DFT results

Task: estimate the r²SCAN result for SmKP2S6 (P21, no. 4).
Answer: isochoric specific heat at 298 K 0.484 J/(g K)

Q: What does r²SCAN give for Nd2TiO5 (Pnma) (at 600 K)?
A: The cubic forces at classical thermal displacements percent of harmonic is 20, the four phonon percent of heat carrying phonons scattering is 9 and the tunnelling percent of conductivity is 23.

Task: estimate the r²SCAN result for CuFe4Ta (F-43m, no. 216).
Answer: site moments (Ta) -0.79 μB and site moments (Fe) 2.27 μB

Task: estimate the r²SCAN result for D019 Ti3In (P63/mmc) (+1% biaxial strain in the (0001) plane).
Answer: volume 18.3 Å³/atom

Task: estimate the r²SCAN result for La2IrCu3Ga4 (P-4m2).
Answer: states at the Fermi level per eV per atom of its element (La 5d) 0.89, states at the Fermi level per eV per atom of its element (La 4f) 0.079, states at the Fermi level per eV per atom of its element (Ir 5d) 0.66, states at the Fermi level per eV per atom of its element (Cu 3d) 0.14, states at the Fermi level per eV per atom of its element (Ga 4s) 0.040 and states at the Fermi level per eV per atom of its element (Ga 4p) 0.51

Q: What does GGA-PBEsol give for La2SeO5 (Aem2, no. 39) (at 4 GPa) (remark: without LO-TO splitting)?
A: The top optical phonon is 804 cm-1.

Q: What does r²SCAN give for CuGeAsTe (R3m, no. 160)?
A: The free path beyond which half of the heat is carried at 300 K by the Boltzmann equation in r2SCAN is 65.5 nm and the share of the heat-carrying phonons' scattering that is by four-phonon collisions at 300 K by the Boltzmann equation in r2SCAN is 11.7 %.

Q: What does TPSS give for AlInSc2N4 (Cmmm, no. 65) (remark: doubtful: it includes the strain energy of another functional's geometry)?
A: The energy of formation is -1.18 eV/atom.

Task: estimate the r²SCAN result for In5NbTi6 (Cmmm, no. 65).
Answer: electrons per atom (filled shells, In 5p) 2.5 and band centre from the Fermi level (filled shells, In 5p) -2.88 eV

Task: estimate the SevenNet-l3i5 (machine-learned potential) result for BaSbO3 (P-1, no. 2).
Answer: energy of formation -2.03 eV/atom

Task: estimate the MACE-MPA-0+D3(BJ) (machine-learned potential) result for Zn3Hg3Se4Te2 (P3m1, no. 156) (-3% uniaxial strain along [0001]).
Answer: energy relative to the unstrained cell 4.926 meV/atom and uniaxial stress, positive in tension -1.835 GPa

Q: What does r2SCAN shifted to the HSE06 gap give for Sm4O4Se3 (Amm2)?
A: The refractive index at 589 nm (along a) is 4.56, the refractive index at 589 nm (along b) is 2.41 and the refractive index at 589 nm (along c) is 2.29.

Q: What does HSE06 give for holes in CsSmS2 (R-3m)?
A: The Seebeck coefficient at 900 K (doping 1e+18 per cm³) is 768 μV/K, the Seebeck coefficient at 900 K (doping 1e+19 per cm³) is 570 μV/K, the Seebeck coefficient at 900 K (doping 1e+20 per cm³) is 374 μV/K and the Seebeck coefficient at 900 K (doping 1e+21 per cm³) is 196 μV/K.

Task: estimate the r²SCAN result for BeCdSe2 (Cm, no. 8) (at 300 K).
Answer: frequency below which heat is carried in 100 nm grains (50%) 51 cm-1 and frequency below which heat is carried in 100 nm grains (90%) 139 cm-1

Task: estimate the HSE06 result for hafnium oxide (HfO2) (Pmn21, no. 31).
Answer: mean electron mass 1.05 m_e

Task: estimate the r²SCAN result for Cu2GeO5 (Pm, no. 6).
Answer: calculated band gap 0.00 eV

Task: estimate the r²SCAN result for GaZn2AgO4 (I-42m, no. 121).
Answer: mean Bader charge (Ag) 0.57 e, mean Bader charge (Zn) 1.30 e, mean Bader charge (Ga) 1.90 e and mean Bader charge (O) -1.27 e

Task: estimate the r2SCAN with spin–orbit coupling result for V2FeAgO7 (P-1, no. 2).
Answer: magnetic anisotropy constant 0.037 MJ/m³ and magnetic anisotropy energy 0.033 meV per magnetic atom

Task: estimate the r²SCAN result for TlBS2 (R-3m, no. 166).
Answer: electron Frohlich coupling 4.21, electron polaron binding 78 meV, hole Frohlich coupling 3.31, hole polaron binding 60 meV and mean longitudinal polar phonon 17 meV

Task: estimate the r²SCAN result for In3MnNa3S8 (R-3m, no. 166).
Answer: nearest neighbours (Mn–S) 2.42 Å, nearest neighbours (In–S) 2.61 Å and nearest neighbours (Na–S) 2.87 Å

Q: What does r2SCAN+rVV10 give for SnIn2Te (I-42d, no. 122)?
A: The bulk over shear modulus is 2.30, the longitudinal sound speed is 3.33 km/s, the transverse sound speed is 1.75 km/s, the mean sound speed is 1.96 km/s, the Debye temperature is 177 K and the minimum lattice thermal conductivity is 0.35 W/(m K).

Task: estimate the r²SCAN result for Ti4RuCu (P4/mmm).
Answer: states at the Fermi level per eV per atom of its element (Ti 3d) 0.64, states at the Fermi level per eV per atom of its element (Ru 4d) 0.28 and states at the Fermi level per eV per atom of its element (Cu 3d) 0.098

Task: estimate the r2SCAN+rVV10 result for C11H19Cl2FeN2PS (P-1, no. 2).
Answer: quadrupole coupling size (S) 30.1 MHz and highest NQR line (S) 15.4 MHz

Q: What does r2SCAN+rVV10 give for tetragonal Sn(110) deposited on tetragonal Hf2Ge(101)?
A: The work of separation is 2.51 J/m², the shortest distance across is 2.79 Å and the contact potential is 0.952 eV.

Q: What does r²SCAN give for Ni2Zr2As3 (C2/m, no. 12)?
A: The permittivity at 633 nm (ε1) is 2.9 and the permittivity at 633 nm (ε2) is 17.

Task: estimate the r²SCAN result for ZrPaLi2S4 (P2/m, no. 10).
Answer: states at Fermi level with spin-orbit coupling 0.43 per eV per atom

Task: estimate the r²SCAN result for In3Cu8Zr (R3m, no. 160).
Answer: elastic constant (C11) 204 GPa, elastic constant (C12) 97.7 GPa, elastic constant (C13) 85.4 GPa, elastic constant (C33) 217 GPa, elastic constant (C44) 50.4 GPa and elastic constant (C14) -9.8 GPa

Task: estimate the r2SCAN+rVV10 result for a neutral vacant sodium site in Na4CP2O7·2H2O (P-4, no. 81) (site 4h at 0.03 0.3 0.14, Na-rich).
Answer: unrelaxed formation energy 4.86 eV and change of net moment 1 μB

Q: What does r2SCAN+rVV10 give for SiCl2 (C2/c)?
A: The distance to the next valence band is 0.00 eV.

Task: estimate the r²SCAN result for TiGeO4 (I41/a, no. 88).
Answer: density 5.395 g/cm³, mean distance to the nearest neighbour 1.806 Å, lattice constant a 4.692 Å, lattice constant c 10.32 Å and mean distance from the Ti site to its 8 nearest neighbours 2.108 Å

Q: What does PET-OMat-S (machine-learned potential) give for LaPd5P (P4/mmm)?
A: The bulk modulus is 120 GPa.

Q: What does r2SCAN+U and HSE06 give for FeLa3O6 (Cmc21, no. 36) (remark: signs depend on the cell's orientation)?
A: The piezoelectric stress coefficient (e15) is 0.18 C/m², the piezoelectric stress coefficient (e24) is 0.05 C/m², the piezoelectric stress coefficient (e31) is -0.18 C/m², the piezoelectric stress coefficient (e32) is -0.33 C/m² and the piezoelectric stress coefficient (e33) is -0.01 C/m².